Calculated properties

AlMg4Y5 (P4/mmm) by r2SCAN meta-GGA (remark: metallic, and in good metals electrons carry most of the heat) -> Pugh's ratio B/G 1.59, longitudinal sound velocity vL 4.98 km/s, sound velocity vT (shear mode) 2.91 km/s, average speed of sound 3.23 km/s, ΘD 321 K, minimal lattice thermal conductivity (k_min) 0.67 W/m·K
In4FeMg (Pmma) by r2SCAN meta-GGA (remark: metallic, and in good metals electrons carry most of the heat) -> Pugh's ratio B/G 3.30, longitudinal sound velocity vL 3.31 km/s, sound velocity vT (shear mode) 1.54 km/s, average speed of sound 1.73 km/s, ΘD 184 K, minimal lattice thermal conductivity (k_min) 0.45 W/m·K
Ba3Al2Bi4 (C2/c) by r2SCAN+rVV10 -> Pugh's ratio B/G 2.32, longitudinal sound velocity vL 2.81 km/s, sound velocity vT (shear mode) 1.47 km/s, average speed of sound 1.65 km/s, ΘD 146 K, minimal lattice thermal conductivity (k_min) 0.28 W/m·K
Ca2NiGa3 (Cm) by r2SCAN meta-GGA (remark: metallic, and in good metals electrons carry most of the heat) -> Pugh's ratio B/G 1.81, longitudinal sound velocity vL 4.61 km/s, sound velocity vT (shear mode) 2.60 km/s, average speed of sound 2.89 km/s, ΘD 318 K, minimal lattice thermal conductivity (k_min) 0.75 W/m·K
Zr4Sr4O11 (P1) by r2SCAN meta-GGA -> Pugh's ratio B/G 1.78, longitudinal sound velocity vL 6.81 km/s, sound velocity vT (shear mode) 3.86 km/s, average speed of sound 4.29 km/s, ΘD 522 K, minimal lattice thermal conductivity (k_min) 1.3 W/m·K
Ga8Ir2Mn (C2/m) by r2SCAN meta-GGA (remark: metallic, and in good metals electrons carry most of the heat) -> Pugh's ratio B/G 1.94, longitudinal sound velocity vL 4.26 km/s, sound velocity vT (shear mode) 2.35 km/s, average speed of sound 2.62 km/s, ΘD 299 K, minimal lattice thermal conductivity (k_min) 0.73 W/m·K
InAuCu (Imma) by r2SCAN meta-GGA (remark: metallic, and in good metals electrons carry most of the heat) -> Pugh's ratio B/G 3.59, longitudinal sound velocity vL 3.49 km/s, sound velocity vT (shear mode) 1.57 km/s, average speed of sound 1.78 km/s, ΘD 204 K, minimal lattice thermal conductivity (k_min) 0.55 W/m·K
ZrCuAl (P-62m) by r2SCAN meta-GGA (remark: metallic, and in good metals electrons carry most of the heat) -> Pugh's ratio B/G 1.69, longitudinal sound velocity vL 6.23 km/s, sound velocity vT (shear mode) 3.58 km/s, average speed of sound 3.98 km/s, ΘD 465 K, minimal lattice thermal conductivity (k_min) 1.2 W/m·K
Al7Mg2La3 (R-3m) by r2SCAN meta-GGA (remark: metallic, and in good metals electrons carry most of the heat) -> Pugh's ratio B/G 1.29, longitudinal sound velocity vL 5.74 km/s, sound velocity vT (shear mode) 3.54 km/s, average speed of sound 3.91 km/s, ΘD 415 K, minimal lattice thermal conductivity (k_min) 0.91 W/m·K
SmMnSi2 (Cmcm) by r2SCAN meta-GGA (remark: metallic, and in good metals electrons carry most of the heat) -> Pugh's ratio B/G 1.27, longitudinal sound velocity vL 5.51 km/s, sound velocity vT (shear mode) 3.41 km/s, average speed of sound 3.76 km/s, ΘD 428 K, minimal lattice thermal conductivity (k_min) 1.0 W/m·K
Ni4HfSc (F-43m) by r2SCAN meta-GGA (remark: metallic, and in good metals electrons carry most of the heat) -> Pugh's ratio B/G 2.04, longitudinal sound velocity vL 5.54 km/s, sound velocity vT (shear mode) 3.02 km/s, average speed of sound 3.37 km/s, ΘD 422 K, minimal lattice thermal conductivity (k_min) 1.1 W/m·K
Al4NiCa2Si2 (I4/mmm) by r2SCAN meta-GGA (remark: metallic, and in good metals electrons carry most of the heat) -> Pugh's ratio B/G 1.40, longitudinal sound velocity vL 7.02 km/s, sound velocity vT (shear mode) 4.25 km/s, average speed of sound 4.69 km/s, ΘD 527 K, minimal lattice thermal conductivity (k_min) 1.2 W/m·K
IrErGe2 (Immm) by r2SCAN meta-GGA (remark: metallic, and in good metals electrons carry most of the heat) -> Pugh's ratio B/G 2.37, longitudinal sound velocity vL 4.38 km/s, sound velocity vT (shear mode) 2.27 km/s, average speed of sound 2.55 km/s, ΘD 286 K, minimal lattice thermal conductivity (k_min) 0.71 W/m·K
Cu2MgCa2 (C2/c) by r2SCAN meta-GGA (remark: metallic, and in good metals electrons carry most of the heat) -> Pugh's ratio B/G 2.21, longitudinal sound velocity vL 4.47 km/s, sound velocity vT (shear mode) 2.38 km/s, average speed of sound 2.65 km/s, ΘD 278 K, minimal lattice thermal conductivity (k_min) 0.63 W/m·K
TeSe2 (P1) by r2SCAN+rVV10 -> Pugh's ratio B/G 2.01, longitudinal sound velocity vL 2.47 km/s, sound velocity vT (shear mode) 1.35 km/s, average speed of sound 1.51 km/s, ΘD 143 K, minimal lattice thermal conductivity (k_min) 0.29 W/m·K
Pt3RuLa2P4 (P-4m2) by r2SCAN meta-GGA (remark: metallic, and in good metals electrons carry most of the heat) -> Pugh's ratio B/G 2.45, longitudinal sound velocity vL 4.82 km/s, sound velocity vT (shear mode) 2.48 km/s, average speed of sound 2.78 km/s, ΘD 318 K, minimal lattice thermal conductivity (k_min) 0.80 W/m·K